Calculated properties

1. monoclinic AuPd3Pt8 in No. 12: EAM (force field) volume of the unit cell (24 atoms) 361.8 Å³, volume per atom 15.08 Å³
2. HgZnSe2 in R3m: PET-MAD-S 1.6 (machine-learned potential) cell volume V (hexagonal axes) 312.9 Å³, number of formula units Z 3
3. cubic PtBiBa2O6 in No. 225: r²SCAN volume of the unit cell 602.4 Å³, number of formula units Z 4
4. cubic ZnCa3O in No. 221: r2SCAN+rVV10 volume of the unit cell (Z = 1) 109.5 Å³
5. orthorhombic Ta2TiZrSi4 in No. 25: GGA-PBE conventional cell volume 129.3 Å³, number of formula units Z 1
6. C4H10Cl2N10Zn in C2/c: HSE06+D3 cell volume 1191 Å³, number of formula units Z 4, volume per atom 11.03 Å³
7. NaAuCl2 in P4/mmm: SevenNet-0 (machine-learned potential) unit-cell volume 87.73 Å³, number of formula units Z 1
8. monoclinic Ni3PtSi4 in No. 6: GFN1-xTB (tight binding) (remark: doubtful: it relaxed to a cell whose proportions differ from the given one's by over 8%) cell volume V 116.3 Å³, number of formula units Z 1
9. tetragonal SnTiS4 in No. 82: PET-MAD-S 1.6+D3(BJ) (machine-learned potential) unit-cell volume (Z = 2) 307.9 Å³
10. orthorhombic Y2S3 in No. 70: PET-OMat-S (machine-learned potential) unit cell volume (80 atoms) 2091 Å³
11. BaAgF5 in P-1: HSE volume of the unit cell (14 atoms) 237.7 Å³, volume per atom 16.98 Å³
12. tetragonal AuZrHf2N in No. 123: r²SCAN conventional cell volume 85.52 Å³, number of atoms in the cell 5
13. cubic Y2Pb2O7 in No. 227: HSE unit cell volume (88 atoms) 1199 Å³, volume per atom 13.63 Å³
14. rhombohedral PuErI6 in No. 148: r2SCAN+rVV10 unit cell volume (hexagonal axes, 24 atoms) 992.6 Å³
15. orthorhombic TiW2 in No. 63: GGA-PBEsol unit cell volume 187.0 Å³, number of formula units Z 4
16. monoclinic WLuCa2O6 in No. 12: PET-OMAD-S (machine-learned potential) unit cell volume (Z = 2) 254.9 Å³
17. trigonal Pb8SnSi3 in No. 156: GGA-PBEsol volume of the unit cell 375.6 Å³, number of formula units Z 1, volume per atom 31.30 Å³
18. Ti3Sn in Cmcm: r2SCAN+SOC unit cell volume 284.7 Å³, number of atoms in the cell 16
19. monoclinic AlIn3SbPAs2 in No. 8: DFT-LDA unit cell volume 430.3 Å³, number of formula units Z 2, volume per atom 26.89 Å³
20. MgWO4 in I41/a: HSE cell volume 263.0 Å³, number of atoms in the cell 24
21. GeSi7 in Pm: r²SCAN conventional cell volume 163.2 Å³, number of formula units Z 1
22. hexagonal Fe5Gd in No. 191: GGA-PBEsol conventional cell volume 81.22 Å³, number of atoms in the cell 6
23. monoclinic Co19Cu5O32 in No. 8: r2SCAN+U volume of the unit cell 1043 Å³, number of atoms in the cell 112
24. Ba5Zn44P10 in Cmmm: r²SCAN cell volume 2031 Å³, number of atoms in the cell 118, volume per atom 17.21 Å³
25. tetragonal MnCaF4 in No. 140: GGA-PBE volume of the conventional unit cell (Z = 4) 322.2 Å³
26. double perovskite AlLiK2H6: r2SCAN+rVV10 unit cell volume (40 atoms) 463.2 Å³, volume per atom 11.58 Å³
27. antifluorite Li2S in No. 225: r²SCAN cell volume V 184.2 Å³, number of formula units Z 4, volume per atom 15.35 Å³
28. AgAlTe2 in I-42d: r²SCAN volume of the unit cell 491.2 Å³, number of formula units Z 4
29. zinc blende ZnS in No. 216: PBE+D3 unit cell volume 155.8 Å³, number of formula units Z 4
30. ZrS in P4/nmm: DFT-LDA cell volume V (4 atoms) 67.74 Å³
31. YSc2In3Se6 in C2/m: DFT-LDA volume of the conventional unit cell (Z = 2) 585.2 Å³, volume per atom 24.38 Å³
32. orthorhombic SnZrSb in No. 62: GGA-PBEsol volume of the unit cell 279.6 Å³, number of formula units Z 4